r2SCAN with spin–orbit coupling predicts that AgCuIn2Te4 [I-4] (remark: The undoped crystal's own electrons and holes change the coefficient by 10 μV/K or more up to 10¹⁸ per cm³ at 600 K and up to 10¹⁹ at 900 K, and the second set's often at heavier doping and lower temperature too. Those values, of which some even have their sign reversed, hang on the gap, and on giving electrons and holes the same relaxation time. r2SCAN usually makes a gap too narrow. HSE06 gives these bands a gap of 0.75 eV) has a Seebeck coefficient along a at zero doping and T = 300 K of -394 uV/K, a Seebeck coefficient along a at zero doping and T = 600 K of -193 uV/K, a Seebeck coefficient along a at zero doping and T = 900 K of -138 uV/K, a Seebeck coefficient S_c of the undoped material at 300 K of -381 uV/K, a Seebeck coefficient S_c of the undoped material at 600 K of -180 uV/K and a Seebeck coefficient S_c of the undoped material at 900 K of -113 uV/K.
r2SCAN with spin–orbit coupling predicts that orthorhombic AsLaS [Pnma, #62] (remark: The undoped crystal's own electrons and holes change the coefficient by 10 μV/K or more up to 10¹⁸ per cm³ at 300 K, up to 10¹⁹ at 600 K and up to 10²⁰ at 900 K, and the second set's often at heavier doping and lower temperature too. Those values, of which some even have their sign reversed, hang on the gap, and on giving electrons and holes the same relaxation time. r2SCAN usually makes a gap too narrow. HSE06 gives these bands a gap of 0.10 eV) has a Seebeck coefficient along a at zero doping and T = 300 K of 92 uV/K, a Seebeck coefficient along a at zero doping and T = 600 K of 70 uV/K, an undoped b-axis Seebeck coefficient at 300 K of -43 uV/K, an undoped b-axis Seebeck coefficient at 600 K of -58 uV/K and an undoped b-axis Seebeck coefficient at 900 K of -71 uV/K.
r2SCAN with spin–orbit coupling predicts that LaWN3 [R3c] (remark: The undoped crystal's own electrons and holes change the coefficient by 10 μV/K or more up to 10¹⁸ per cm³ at 900 K, and the second set's often at heavier doping and lower temperature too. Those values hang on the gap, and on giving electrons and holes the same relaxation time. r2SCAN usually makes a gap too narrow. HSE06 gives these bands a gap of 1.91 eV) has an intrinsic thermopower at 900 K of -183 uV/K.
r2SCAN with spin–orbit coupling predicts that monoclinic FInSe [C2/m, #12] has an intrinsic thermopower along the most conductive direction at 900 K of 124 uV/K, an intrinsic Seebeck coefficient along the second most conductive axis at 900 K of -824 uV/K and an intrinsic Seebeck coefficient along the least conductive principal axis at 900 K of -726 uV/K.
r2SCAN with spin–orbit coupling predicts that orthorhombic CdSTe₄Zn₄ [Imm2, #44] has a Seebeck coefficient along a at zero doping and T = 900 K of -230 uV/K, an undoped b-axis Seebeck coefficient at 900 K of -747 uV/K and a Seebeck coefficient S_c of the undoped material at 900 K of -526 uV/K.
HSE06 with spin–orbit coupling gives MgZn2N2 [P-3m1] a Seebeck coefficient along a at zero doping and T = 900 K of -524 uV/K and a Seebeck coefficient S_c of the undoped material at 900 K of -728 uV/K.
r2SCAN with spin–orbit coupling predicts that tetragonal Bi₂O₆W [P4₂/mnm, #136] has a Seebeck coefficient along a at zero doping and T = 900 K of -529 uV/K and a Seebeck coefficient S_c of the undoped material at 900 K of 530 uV/K.
HSE06 with spin–orbit coupling predicts that tetragonal As₄BeGe₂Zn [I4̄, #82] has an intrinsic thermopower at 600 K of -191 uV/K and an intrinsic thermopower at 900 K of -91 uV/K.
r2SCAN with spin–orbit coupling gives orthorhombic AgAsS [Pnma, #62] (remark: The undoped crystal's own electrons and holes change the coefficient by 10 μV/K or more up to 10¹⁸ per cm³ at 300 K, up to 10¹⁹ at 600 K and up to 10²⁰ at 900 K, and the second set's often at heavier doping and lower temperature too. Those values, of which some even have their sign reversed, hang on the gap, and on giving electrons and holes the same relaxation time. r2SCAN usually makes a gap too narrow. HSE06 gives these bands a gap of 0.60 eV) an intrinsic thermopower at 300 K of -27 uV/K, an intrinsic thermopower at 600 K of -62 uV/K and an intrinsic thermopower at 900 K of -72 uV/K.
r2SCAN with spin–orbit coupling predicts that tetragonal MgP₂ [P4₃2₁2, #96] has an intrinsic thermopower at 900 K of -466 uV/K.
HSE06 with spin–orbit coupling gives tetragonal Se₄SiSn [P4̄2c, #112] a Seebeck coefficient along a at zero doping and T = 900 K of -620 uV/K and a Seebeck coefficient S_c of the undoped material at 900 K of -576 uV/K.
HSE06 with spin–orbit coupling predicts that Bi2SeS2 [Immm] has a Seebeck coefficient S_c of the undoped material at 300 K of -146 uV/K, a Seebeck coefficient S_c of the undoped material at 600 K of -200 uV/K and a Seebeck coefficient S_c of the undoped material at 900 K of -222 uV/K.
r2SCAN with spin–orbit coupling gives monoclinic AgBaS₄V [P2₁/m, #11] (remark: The undoped crystal's own electrons and holes change the coefficient by 10 μV/K or more up to 10¹⁸ per cm³ at 900 K, and the second set's often at heavier doping and lower temperature too. Those values hang on the gap, and on giving electrons and holes the same relaxation time. r2SCAN usually makes a gap too narrow) an intrinsic thermopower along the most conductive direction at 600 K of 312 uV/K, an intrinsic thermopower along the most conductive direction at 900 K of 195 uV/K and an intrinsic Seebeck coefficient along the second most conductive axis at 900 K of 177 uV/K.
r2SCAN with spin–orbit coupling predicts that orthorhombic IrSe₂ [Pnma, #62] (remark: The undoped crystal's own electrons and holes change the coefficient by 10 μV/K or more up to 10²¹ per cm³ at 300 K, up to 10²¹ at 600 K and up to 10²¹ at 900 K, and the second set's often at heavier doping and lower temperature too. Those values hang on the overlap, and on giving electrons and holes the same relaxation time. r2SCAN can close a real gap. HSE06 gives these bands no gap) has an intrinsic thermopower at 300 K of 18 uV/K, an intrinsic thermopower at 600 K of 18 uV/K and an intrinsic thermopower at 900 K of 16 uV/K.
r2SCAN with spin–orbit coupling gives orthorhombic Cu₂RbTaTe₄ [Ama2, #40] (remark: The undoped crystal's own electrons and holes change the coefficient by 10 μV/K or more up to 10¹⁸ per cm³ at 900 K, and the second set's often at heavier doping and lower temperature too. Those values hang on the gap, and on giving electrons and holes the same relaxation time. r2SCAN usually makes a gap too narrow. HSE06 gives these bands a gap of 1.70 eV) an intrinsic thermopower at 900 K of 368 uV/K.
r2SCAN with spin–orbit coupling gives tetragonal Al₂Te₅ [I4/m, #87] (remark: The undoped crystal's own electrons and holes change the coefficient by 10 μV/K or more up to 10¹⁸ per cm³ at 900 K, and the second set's often at heavier doping and lower temperature too. Those values hang on the gap, and on giving electrons and holes the same relaxation time. r2SCAN usually makes a gap too narrow. HSE06 gives these bands a gap of 1.58 eV) an intrinsic thermopower at 900 K of -24 uV/K.
r2SCAN with spin–orbit coupling gives rhombohedral AsCa₂I [R3̄m, #166] a Seebeck coefficient along a at zero doping and T = 900 K of -666 uV/K and a Seebeck coefficient S_c of the undoped material at 900 K of -961 uV/K.
r2SCAN with spin–orbit coupling predicts that monoclinic S₃Sn₄Te [Pm, #6] (remark: The undoped crystal's own electrons and holes change the coefficient by 10 μV/K or more up to 10¹⁸ per cm³ at 600 K and up to 10¹⁹ at 900 K, and the second set's often at heavier doping and lower temperature too. Those values hang on the gap, and on giving electrons and holes the same relaxation time. r2SCAN usually makes a gap too narrow. HSE06 gives these bands a gap of 0.66 eV) has an intrinsic Seebeck coefficient along the least conductive principal axis at 300 K of -948 uV/K, an intrinsic Seebeck coefficient along the least conductive principal axis at 600 K of -632 uV/K and an intrinsic Seebeck coefficient along the least conductive principal axis at 900 K of -538 uV/K.
r2SCAN with spin–orbit coupling predicts that orthorhombic BiMgO₃ [Pnma, #62] (remark: The undoped crystal's own electrons and holes change the coefficient by 10 μV/K or more up to 10²¹ per cm³ at 300 K, up to 10²¹ at 600 K and up to 10²¹ at 900 K, and the second set's often at heavier doping and lower temperature too. Those values hang on the overlap, and on giving electrons and holes the same relaxation time. r2SCAN can close a real gap. HSE06 gives these bands no gap) has a Seebeck coefficient along a at zero doping and T = 300 K of 12 uV/K, a Seebeck coefficient along a at zero doping and T = 600 K of 11 uV/K, a Seebeck coefficient along a at zero doping and T = 900 K of 10 uV/K, an undoped b-axis Seebeck coefficient at 300 K of 4 uV/K, an undoped b-axis Seebeck coefficient at 600 K of 7 uV/K and an undoped b-axis Seebeck coefficient at 900 K of 14 uV/K.
HSE06 with spin–orbit coupling gives Rb2Se3 [Cmc21] an intrinsic thermopower at 900 K of -797 uV/K.
r2SCAN with spin–orbit coupling predicts that Cd2Si2As3P [C2] has an intrinsic thermopower along the most conductive direction at 900 K of -240 uV/K, an intrinsic Seebeck coefficient along the second most conductive axis at 900 K of -357 uV/K and an intrinsic Seebeck coefficient along the least conductive principal axis at 900 K of -287 uV/K.
HSE06 with spin–orbit coupling predicts that orthorhombic CdHgS₂ [Pmn2₁, #31] has a Seebeck coefficient along a at zero doping and T = 900 K of -496 uV/K, an undoped b-axis Seebeck coefficient at 900 K of -550 uV/K and a Seebeck coefficient S_c of the undoped material at 900 K of -541 uV/K.
r2SCAN with spin–orbit coupling predicts that orthorhombic BaSi₂Sr₃ [Pmc2₁, #26] (remark: The undoped crystal's own electrons and holes change the coefficient by 10 μV/K or more up to 10¹⁹ per cm³ at 600 K and up to 10²⁰ at 900 K, and the second set's often at heavier doping and lower temperature too. Those values, of which some even have their sign reversed, hang on the gap, and on giving electrons and holes the same relaxation time. r2SCAN usually makes a gap too narrow. HSE06 gives these bands a gap of 0.56 eV) has a Seebeck coefficient along a at zero doping and T = 600 K of -63 uV/K, a Seebeck coefficient along a at zero doping and T = 900 K of -116 uV/K, an undoped b-axis Seebeck coefficient at 300 K of -365 uV/K, an undoped b-axis Seebeck coefficient at 600 K of -253 uV/K and an undoped b-axis Seebeck coefficient at 900 K of -213 uV/K.
r2SCAN with spin–orbit coupling predicts that trigonal AsCaMg₂Sb [P3m1, #156] (remark: The undoped crystal's own electrons and holes change the coefficient by 10 μV/K or more up to 10¹⁸ per cm³ at 900 K, and the second set's often at heavier doping and lower temperature too. Those values hang on the gap, and on giving electrons and holes the same relaxation time. r2SCAN usually makes a gap too narrow. HSE06 gives these bands a gap of 1.36 eV) has a Seebeck coefficient along a at zero doping and T = 600 K of -342 uV/K, a Seebeck coefficient along a at zero doping and T = 900 K of -292 uV/K, a Seebeck coefficient S_c of the undoped material at 600 K of 484 uV/K and a Seebeck coefficient S_c of the undoped material at 900 K of 280 uV/K.
r2SCAN with spin–orbit coupling gives rhombohedral CdInSbTe [R3m, #160] (remark: The undoped crystal's own electrons and holes change the coefficient by 10 μV/K or more up to 10¹⁸ per cm³ at 600 K and up to 10¹⁹ at 900 K, and the second set's often at heavier doping and lower temperature too. Those values, of which some even have their sign reversed, hang on the gap, and on giving electrons and holes the same relaxation time. r2SCAN usually makes a gap too narrow. HSE06 gives these bands a gap of 0.55 eV) an intrinsic thermopower at 300 K of -381 uV/K, an intrinsic thermopower at 600 K of -214 uV/K and an intrinsic thermopower at 900 K of -151 uV/K.
r2SCAN with spin–orbit coupling gives ZrP2S6 [P42/m] a Seebeck coefficient S_c of the undoped material at 900 K of 300 uV/K.
r2SCAN with spin–orbit coupling predicts that monoclinic CuSScSe [C2/m, #12] (remark: The undoped crystal's own electrons and holes change the coefficient by 10 μV/K or more up to 10¹⁸ per cm³ at 900 K, and the second set's often at heavier doping and lower temperature too. Those values hang on the gap, and on giving electrons and holes the same relaxation time. r2SCAN usually makes a gap too narrow. HSE06 gives these bands a gap of 1.63 eV) has an intrinsic thermopower at 600 K of 220 uV/K and an intrinsic thermopower at 900 K of 120 uV/K.
r2SCAN with spin–orbit coupling predicts that orthorhombic PZn [Pbca, #61] (remark: The undoped crystal's own electrons and holes change the coefficient by 10 μV/K or more up to 10¹⁸ per cm³ at 900 K, and the second set's often at heavier doping and lower temperature too. Those values hang on the gap, and on giving electrons and holes the same relaxation time. r2SCAN usually makes a gap too narrow. HSE06 gives these bands a gap of 1.41 eV) has a Seebeck coefficient along a at zero doping and T = 600 K of -68 uV/K, a Seebeck coefficient along a at zero doping and T = 900 K of -44 uV/K, an undoped b-axis Seebeck coefficient at 600 K of -533 uV/K, an undoped b-axis Seebeck coefficient at 900 K of -372 uV/K, a Seebeck coefficient S_c of the undoped material at 600 K of 97 uV/K and a Seebeck coefficient S_c of the undoped material at 900 K of 83 uV/K.
HSE06 with spin–orbit coupling predicts that Bi3CuS5 [C2/m] has an intrinsic thermopower along the most conductive direction at 300 K of -246 uV/K, an intrinsic thermopower along the most conductive direction at 600 K of -131 uV/K, an intrinsic thermopower along the most conductive direction at 900 K of -104 uV/K, an intrinsic Seebeck coefficient along the second most conductive axis at 300 K of 156 uV/K, an intrinsic Seebeck coefficient along the second most conductive axis at 600 K of 107 uV/K and an intrinsic Seebeck coefficient along the second most conductive axis at 900 K of 96 uV/K.
r2SCAN with spin–orbit coupling gives K3Cu3As2 [R-3m] (remark: The undoped crystal's own electrons and holes change the coefficient by 10 μV/K or more up to 10¹⁸ per cm³ at 900 K, and the second set's often at heavier doping and lower temperature too. Those values hang on the gap, and on giving electrons and holes the same relaxation time. r2SCAN usually makes a gap too narrow. HSE06 gives these bands a gap of 2.04 eV) a Seebeck coefficient along a at zero doping and T = 900 K of -654 uV/K and a Seebeck coefficient S_c of the undoped material at 900 K of -454 uV/K.
r2SCAN with spin–orbit coupling predicts that SrB2C2 [I4/mcm] (remark: The undoped crystal's own electrons and holes change the coefficient by 10 μV/K or more up to 10¹⁸ per cm³ at 600 K and up to 10¹⁹ at 900 K, and the second set's often at heavier doping and lower temperature too. Those values hang on the gap, and on giving electrons and holes the same relaxation time. r2SCAN usually makes a gap too narrow. HSE06 gives these bands a gap of 0.85 eV) has an intrinsic thermopower at 300 K of 240 uV/K, an intrinsic thermopower at 600 K of 105 uV/K and an intrinsic thermopower at 900 K of 47 uV/K.
r2SCAN with spin–orbit coupling predicts that Li3N [P6/mmm] has a Seebeck coefficient along a at zero doping and T = 900 K of -401 uV/K and a Seebeck coefficient S_c of the undoped material at 900 K of -889 uV/K.